We ran RPBE on the Ga4Co8Fe3Hf (11-20) surface in R-3m and found that its Ead of N using RPBE is -1.00 eV.